- mercury(II) telluride in F-43m, #216: DFT (LDA) conventional cell volume (8 atoms) 269.1 Å³
- HfMn$_{4}$P$_{2}$ in P4$_{2}$/mnm, #136: DFT (r2SCAN) conventional cell volume 180.3 Å³, number of atoms in the cell 14, volume per atom 12.88 Å³
- Sn2HfTiO6 in Fm-3m: DFT-PBEsol conventional cell volume 513.9 Å³, number of formula units Z 4
- BeCdHgS$_{3}$ in Cm, #8: PET-OMAD-S+D3(BJ) (machine-learned potential) conventional cell volume 240.8 Å³, number of formula units Z 2, volume per atom 20.06 Å³
- alpha-caesium lead triiodide in Pm-3m, #221: DFT (r2SCAN) conventional cell volume (5 atoms) 255.8 Å³, volume per atom 51.16 Å³
- iridium: DFT (LDA) conventional cell volume 55.34 Å³, number of atoms in the cell 4
- Al$_{2}$VO$_{4}$ in P2$_{1}$/m, #11: r2SCAN+U conventional cell volume (Z = 4) 268.2 Å³
- ilmenite-type calcium metastannate: SevenNet-0 (machine-learned potential) conventional cell volume (hexagonal axes, 30 atoms) 415.7 Å³
- Ba4Pt2ZnCuSb4 in Imm2: hybrid DFT (HSE06) conventional cell volume 722.2 Å³, number of formula units Z 2, volume per atom 30.09 Å³
- alpha-ferric orthophosphate: DFT-PBE conventional cell volume 271.1 Å³, number of formula units Z 3
- TaMoN$_{2}$ in Imm2, #44: DFT-PBEsol conventional cell volume 82.14 Å³, number of formula units Z 2
- TiAg2Al in Fm-3m: hybrid DFT (HSE06) conventional cell volume (Z = 4) 264.0 Å³, volume per atom 16.50 Å³